Computed values

## Ca3In2As4 in Pnnm
r2SCAN+rVV10 results
energy above the hull (EAH): 0.0 meV/atom
cohesion energy: 3.73 eV per atom
crystal density: 4.70 g/cm^3
experiment: Ca3In2As4 (orthorhombic): density 4.69 g/cm³ (calculated from X-ray cell)

## ordered CaTe0.5Se0.5 in R-3m
r2SCAN+rVV10 results
energy above the hull (EAH): 21 meV/atom
cohesion energy: 4.52 eV per atom
crystal density: 4.14 g/cm^3
DFT+SOC formation energy: -2.106 eV per atom

## CuNpSe2 in P21/c
r2SCAN results
energy above the hull (EAH): 0.0 meV/atom
cohesion energy: 4.62 eV per atom
crystal density: 8.55 g/cm^3
DFT+SOC formation energy: -1.237 eV per atom

## In2CrGeSe6 in C2/c
r2SCAN+rVV10 results
energy above the hull (EAH): 119 meV/atom
cohesion energy: 3.45 eV per atom
crystal density: 5.56 g/cm^3

## C8H24InPSi2 in P-1
r2SCAN+rVV10 results
energy above the hull (EAH): 72 meV/atom
cohesion energy: 3.91 eV per atom
crystal density: 1.51 g/cm^3

## LiAm(CN2)2 in P21/m
r2SCAN results
energy above the hull (EAH): 14 meV/atom
cohesion energy: 5.46 eV per atom
crystal density: 5.67 g/cm^3
DFT+SOC formation energy: -0.698 eV per atom

## Zn2TeO5 in C2/c
r2SCAN results
energy above the hull (EAH): 20 meV/atom
cohesion energy: 3.80 eV per atom
crystal density: 6.29 g/cm^3
DFT+SOC formation energy: -1.362 eV per atom

## C4H12CuN2O4 in P2_1/c
r2SCAN+rVV10 results
energy above the hull (EAH): 79 meV/atom
cohesion energy: 4.23 eV per atom
crystal density: 1.94 g/cm^3

## HgIn2NpBr6 in R3
r2SCAN+rVV10 results
energy above the hull (EAH): 161 meV/atom
cohesion energy: 3.03 eV per atom
crystal density: 4.90 g/cm^3
DFT+SOC formation energy: -1.031 eV per atom

## LiSrScS3 in P2_1/m
r2SCAN results
energy above the hull (EAH): 64 meV/atom
cohesion energy: 4.82 eV per atom
crystal density: 3.08 g/cm^3

## SrNi2O4 in P21/m
r2SCAN+U results
energy above the hull (EAH): 57 meV/atom
crystal density: 5.31 g/cm^3

## KIn(SeO4)2 in R-3
r2SCAN results
energy above the hull (EAH): 0.0 meV/atom
cohesion energy: 3.79 eV per atom
crystal density: 4.05 g/cm^3

## Sr2(SeO4)F2 in C2/c
r2SCAN results
energy above the hull (EAH): 2 meV/atom
cohesion energy: 4.79 eV per atom
crystal density: 4.53 g/cm^3

## CsPb2NpCl8 in P-1
r2SCAN+rVV10 results
energy above the hull (EAH): 107 meV/atom
cohesion energy: 3.74 eV per atom
crystal density: 4.60 g/cm^3
DFT+SOC formation energy: -1.808 eV per atom

## K2Y2PuS6 in C2/m
r2SCAN+rVV10 results
energy above the hull (EAH): 33 meV/atom
cohesion energy: 5.04 eV per atom
crystal density: 3.77 g/cm^3
DFT+SOC formation energy: -2.082 eV per atom

## C16H13N3O4S2 in P-1
r2SCAN+rVV10 results
energy above the hull (EAH): 284 meV/atom
cohesion energy: 5.03 eV per atom
crystal density: 1.63 g/cm^3

## C12H16B2CaO6 in P-1
r2SCAN+rVV10 results
energy above the hull (EAH): 151 meV/atom
cohesion energy: 5.07 eV per atom
crystal density: 1.58 g/cm^3

## PbRhPuO6 in P-31c
r2SCAN results
energy above the hull (EAH): 132 meV/atom
cohesion energy: 4.91 eV per atom
crystal density: 8.19 g/cm^3
DFT+SOC formation energy: -1.769 eV per atom

## K2(HF)4(HF2)F in P2_1/c
r2SCAN results
energy above the hull (EAH): 0.0 meV/atom
cohesion energy: 3.53 eV per atom
crystal density: 2.17 g/cm^3

## Rb2KPuO5 in Immm
r2SCAN results
energy above the hull (EAH): 0.0 meV/atom
cohesion energy: 4.44 eV per atom
crystal density: 5.14 g/cm^3
DFT+SOC formation energy: -2.309 eV per atom

## Se in C2/c
r2SCAN+rVV10 results
energy above the hull (EAH): 74 meV/atom
cohesion energy: 2.63 eV per atom
crystal density: 4.54 g/cm^3
experiment: Se (P3121): cohesive energy 2.35 eV per atom (sublimation energy); Se (hexagonal, P3121): density 4.819 g/cm³ (293 K)

## ordered In0.75Ga1.25O3 in Ia-3d
r2SCAN results
energy above the hull (EAH): 44 meV/atom
cohesion energy: 4.73 eV per atom
crystal density: 6.62 g/cm^3

## Tl3MnIn3I8 in R-3m
r2SCAN+U+rVV10 results
energy above the hull (EAH): 67 meV/atom
crystal density: 5.22 g/cm^3
DFT+SOC formation energy: -0.562 eV per atom

## Rb6InP3 in P1
r2SCAN+rVV10 results
energy above the hull (EAH): 0.0 meV/atom
cohesion energy: 2.28 eV per atom
crystal density: 3.34 g/cm^3

## AgHgSBr in Pmma
r2SCAN+rVV10 results
energy above the hull (EAH): 10 meV/atom
cohesion energy: 2.47 eV per atom
crystal density: 6.70 g/cm^3
DFT+SOC formation energy: -0.357 eV per atom
experiment: AgHgSBr (orthorhombic): density 6.59 g/cm³ (X-ray density)

## SnSeS in Pmn2_1
r2SCAN+rVV10 results
energy above the hull (EAH): 8 meV/atom
cohesion energy: 3.56 eV per atom
crystal density: 5.12 g/cm^3
DFT+SOC formation energy: -0.469 eV per atom

## RbPuO3(SeO3) in P1
r2SCAN results
energy above the hull (EAH): 146 meV/atom
cohesion energy: 4.42 eV per atom
crystal density: 4.73 g/cm^3
DFT+SOC formation energy: -1.852 eV per atom

## CaCu3Co4O12 in Im-3
r2SCAN+U results
remark: One compound that might be among its lowest competing phases, Cu5Co19O32 (structure by analogy, space group R3m, with 56 atoms in its primitive cell), went uncalculated, so the energy above the hull may be too low
energy above the hull (EAH): 47 meV/atom

## TeSe5 in C2
r2SCAN+rVV10 results
energy above the hull (EAH): 1 meV/atom
cohesion energy: 2.67 eV per atom
crystal density: 5.18 g/cm^3
DFT+SOC formation energy: -0.006 eV per atom

## C4H7ClN2Na2O4S in Imma
r2SCAN+rVV10 results
energy above the hull (EAH): 73 meV/atom
cohesion energy: 4.44 eV per atom
crystal density: 1.85 g/cm^3

## Rb2Zr6O13 in C2/m
r2SCAN results
energy above the hull (EAH): 15 meV/atom
cohesion energy: 6.89 eV per atom
crystal density: 4.61 g/cm^3

## Cs2YF5 in P4/mmm
r2SCAN results
energy above the hull (EAH): 58 meV/atom
cohesion energy: 4.91 eV per atom
crystal density: 3.70 g/cm^3